Calculated properties

DFT (r2SCAN) gives La3Ru2Ge3 in C2/m a lattice constant a of 16.32 Å, a lattice constant b of 4.497 Å, a lattice constant c of 5.254 Å, a density of 7.348 g/cm³, a mean distance to the nearest neighbour of 2.718 Å and a β of the conventional cell of 101.2 °.

DFT (r2SCAN) gives Ca₂(HF)₂(AsF₆)(HF₂)₂F in #95 an energy above hull of 0.0 meV/atom, a cohesive energy of 4.04 eV/atom and a density of 3.02 g/cm³.

r2SCAN+U predicts that NiTi₂O₅ in #63 has a quadrupole coupling size (Ti) of 9.62 MHz and a highest NQR line (Ti) of 2.03 MHz.

r2SCAN+rVV10 predicts that MnTiSe₃ in #11 has an exfoliation energy of 20.9 meV/Å², an exfoliation energy of 49 meV/atom, a layer ionisation energy of 5.69 eV and a layer electron affinity of 5.18 eV.

DFT (r2SCAN) predicts that MgIn3O in Pm-3m (on the lattice of MgY3O) has a lowest optical phonon at the zone centre (negative if imaginary) of -138.7 cm⁻¹.

DFT (r2SCAN) gives TlMnAs3S6 in P31c a highest phonon frequency of 394 cm-1, a highest longitudinal phonon frequency at gamma of 394 cm-1, a mean phonon frequency of 181 cm-1, a Debye temperature of the mean phonon frequency of 347 K, a widest phonon gap of 30 cm-1 and a zero point energy of 33.6 meV/atom.

PET-OMat-S (machine-learned potential) predicts that YCuNiP₂ in #119 (remark: doubtful: the cell is unstable against strain in DFT) has a bulk modulus of 122 GPa.

r2SCAN+U gives Eu₂NbVO₆ in #14 a hole mass (at 17° from the normal to the bc plane) of 32 m_e and a hole mass (at 17° from c) of 36 m_e.